r²SCAN+SOC run on Ag4SrSb2 in R-3m, no. 166 (remark: The undoped crystal's own electrons and holes change the coefficient by 10 μV/K or more up to 10²¹ per cm³ at 300 K, up to 10²¹ at 600 K and up to 10²¹ at 900 K, and the second set's often at heavier doping and lower temperature too. Those values, of which some even have their sign reversed, hang on the overlap, and on giving electrons and holes the same relaxation time. r2SCAN can close a real gap. HSE06 gives these bands no gap) finished: undoped Seebeck coefficient (300 K) = -10 μV/K, undoped Seebeck coefficient (600 K) = -21 μV/K, undoped Seebeck coefficient (900 K) = -28 μV/K
r²SCAN+SOC run on GaCdAgTe3 in Cm, no. 8 (remark: The undoped crystal's own electrons and holes change the coefficient by 10 μV/K or more up to 10¹⁹ per cm³ at 600 K and up to 10¹⁹ at 900 K, and the second set's often at heavier doping and lower temperature too. Those values, of which some even have their sign reversed, hang on the gap, and on giving electrons and holes the same relaxation time. r2SCAN usually makes a gap too narrow. HSE06 gives these bands a gap of 0.61 eV) finished: undoped Seebeck coefficient (300 K) = -205 μV/K, undoped Seebeck coefficient (600 K) = -122 μV/K, undoped Seebeck coefficient (900 K) = -103 μV/K
r²SCAN+SOC run on Cu2CdSnSe2S2 in C2 (remark: The undoped crystal's own electrons and holes change the coefficient by 10 μV/K or more up to 10¹⁹ per cm³ at 300 K, up to 10²⁰ at 600 K and up to 10²⁰ at 900 K, and the second set's often at heavier doping and lower temperature too. Those values, of which some even have their sign reversed, hang on the gap, and on giving electrons and holes the same relaxation time. r2SCAN usually makes a gap too narrow. HSE06 gives these bands a gap of 0.83 eV) finished: undoped Seebeck coefficient (300 K) = -152 μV/K, undoped Seebeck coefficient (600 K) = -83 μV/K, undoped Seebeck coefficient (900 K) = -62 μV/K
r²SCAN+SOC run on CuGaS2 in Pmn21 (remark: The undoped crystal's own electrons and holes change the coefficient by 10 μV/K or more up to 10¹⁹ per cm³ at 300 K, up to 10²⁰ at 600 K and up to 10²⁰ at 900 K, and the second set's often at heavier doping and lower temperature too. Those values, of which some even have their sign reversed, hang on the gap, and on giving electrons and holes the same relaxation time. r2SCAN can close a real gap. HSE06 gives these bands a gap of 0.73 eV) finished: undoped Seebeck coefficient (300 K) = -40 μV/K, undoped Seebeck coefficient (600 K) = -30 μV/K, undoped Seebeck coefficient (900 K) = -33 μV/K
r²SCAN+SOC run on hexagonal-diamond Ge in P63/mmc, no. 194 (remark: The undoped crystal's own electrons and holes change the coefficient by 10 μV/K or more up to 10¹⁹ per cm³ at 300 K, up to 10¹⁹ at 600 K and up to 10²⁰ at 900 K, and the second set's often at heavier doping and lower temperature too. Those values, of which some even have their sign reversed, hang on the gap, and on giving electrons and holes the same relaxation time. r2SCAN can close a real gap. HSE06 gives these bands a gap of 0.29 eV) finished: undoped Seebeck coefficient (a, 300 K) = -94 μV/K, undoped Seebeck coefficient (a, 600 K) = -117 μV/K, undoped Seebeck coefficient (a, 900 K) = -134 μV/K, undoped Seebeck coefficient (c, 300 K) = 122 μV/K, undoped Seebeck coefficient (c, 600 K) = -54 μV/K, undoped Seebeck coefficient (c, 900 K) = -170 μV/K
HSE06+SOC run on MgCa2Sb2 in Cmc21, no. 36 finished: undoped Seebeck coefficient (600 K) = -135 μV/K, undoped Seebeck coefficient (900 K) = -133 μV/K
r²SCAN+SOC run on CaAs in P-62m, no. 189 (remark: The undoped crystal's own electrons and holes change the coefficient by 10 μV/K or more up to 10¹⁹ per cm³ at 300 K, up to 10²⁰ at 600 K and up to 10²⁰ at 900 K, and the second set's often at heavier doping and lower temperature too. Those values, of which some even have their sign reversed, hang on the gap, and on giving electrons and holes the same relaxation time. r2SCAN can close a real gap. HSE06 gives these bands a gap of 0.27 eV) finished: undoped Seebeck coefficient (300 K) = -136 μV/K, undoped Seebeck coefficient (600 K) = -143 μV/K, undoped Seebeck coefficient (900 K) = -142 μV/K
r²SCAN+SOC run on Mo2Er2C3 in C2/m, no. 12 (remark: The undoped crystal's own electrons and holes change the coefficient by 10 μV/K or more up to 10²¹ per cm³ at 300 K, up to 10²¹ at 600 K and up to 10²¹ at 900 K, and the second set's often at heavier doping and lower temperature too. Those values, of which some even have their sign reversed, hang on the overlap, and on giving electrons and holes the same relaxation time. r2SCAN can close a real gap) finished: undoped Seebeck coefficient (best conducting, 300 K) = -2 μV/K, undoped Seebeck coefficient (best conducting, 600 K) = -2 μV/K, undoped Seebeck coefficient (best conducting, 900 K) = -2 μV/K, undoped Seebeck coefficient (second, 300 K) = -12 μV/K, undoped Seebeck coefficient (second, 600 K) = -19 μV/K, undoped Seebeck coefficient (second, 900 K) = -20 μV/K
r²SCAN+SOC run on BaP8 in P-1, no. 2 (remark: The undoped crystal's own electrons and holes change the coefficient by 10 μV/K or more up to 10¹⁸ per cm³ at 900 K, and the second set's often at heavier doping and lower temperature too. Those values hang on the gap, and on giving electrons and holes the same relaxation time. r2SCAN usually makes a gap too narrow. HSE06 gives these bands a gap of 1.44 eV) finished: undoped Seebeck coefficient (600 K) = -103 μV/K, undoped Seebeck coefficient (900 K) = -76 μV/K
HSE06+SOC run on CdAl4Sb4S in R3m finished: undoped Seebeck coefficient (a, 900 K) = -47 μV/K, undoped Seebeck coefficient (c, 600 K) = -1065 μV/K, undoped Seebeck coefficient (c, 900 K) = -729 μV/K
r²SCAN+SOC run on Ir4YB4 in P42/n, no. 86 (remark: The undoped crystal's own electrons and holes change the coefficient by 10 μV/K or more up to 10²¹ per cm³ at 300 K, up to 10²¹ at 600 K and up to 10²¹ at 900 K, and the second set's often at heavier doping and lower temperature too. Those values hang on the overlap, and on giving electrons and holes the same relaxation time. r2SCAN can close a real gap. HSE06 gives these bands no gap) finished: undoped Seebeck coefficient (300 K) = 9 μV/K, undoped Seebeck coefficient (600 K) = 10 μV/K, undoped Seebeck coefficient (900 K) = 13 μV/K
HSE06+SOC run on Nb2O3 in R-3, no. 148 (remark: The electrons are so heavy that they may hop rather than move in bands, which the calculation assumes) finished: undoped Seebeck coefficient (a, 300 K) = 534 μV/K, undoped Seebeck coefficient (a, 600 K) = 315 μV/K, undoped Seebeck coefficient (a, 900 K) = 213 μV/K, undoped Seebeck coefficient (c, 300 K) = 602 μV/K, undoped Seebeck coefficient (c, 600 K) = 362 μV/K, undoped Seebeck coefficient (c, 900 K) = 272 μV/K
r²SCAN+SOC run on ordered CdSe0.5S0.5 in P-4m2, no. 115 finished: undoped Seebeck coefficient (900 K) = -480 μV/K
r²SCAN+SOC run on SnZnCu2Se3S in P1, no. 1 (remark: The undoped crystal's own electrons and holes change the coefficient by 10 μV/K or more up to 10¹⁸ per cm³ at 300 K, up to 10¹⁹ at 600 K and up to 10²⁰ at 900 K, and the second set's often at heavier doping and lower temperature too. Those values, of which some even have their sign reversed, hang on the gap, and on giving electrons and holes the same relaxation time. r2SCAN usually makes a gap too narrow. HSE06 gives these bands a gap of 0.86 eV) finished: undoped Seebeck coefficient (third, 300 K) = -259 μV/K, undoped Seebeck coefficient (third, 600 K) = -124 μV/K, undoped Seebeck coefficient (third, 900 K) = -73 μV/K
r²SCAN+SOC run on Ir2TaScSb2 in Pmn21, no. 31 (remark: The undoped crystal's own electrons and holes change the coefficient by 10 μV/K or more up to 10¹⁹ per cm³ at 900 K, and the second set's often at heavier doping and lower temperature too. Those values hang on the gap, and on giving electrons and holes the same relaxation time. HSE06 gives these bands a gap of 1.12 eV) finished: undoped Seebeck coefficient (600 K) = -29 μV/K, undoped Seebeck coefficient (900 K) = -44 μV/K
r²SCAN+SOC run on B2 RuZr (remark: The undoped crystal's own electrons and holes change the coefficient by 10 μV/K or more up to 10²¹ per cm³ at 300 K, up to 10²¹ at 600 K and up to 10²¹ at 900 K, and the second set's often at heavier doping and lower temperature too. Those values hang on the overlap, and on giving electrons and holes the same relaxation time. HSE06 gives these bands no gap) finished: undoped Seebeck coefficient (300 K) = 4 μV/K, undoped Seebeck coefficient (600 K) = 7 μV/K, undoped Seebeck coefficient (900 K) = 8 μV/K